SrCuSi (#129), lattice fixed to that of SrIrSi
functional: r2SCAN
resistivity at 300 K: 40 μΩ cm

YLuH4 (#123), 1/1 SL
functional: r2SCAN
resistivity at 300 K: 16 μΩ cm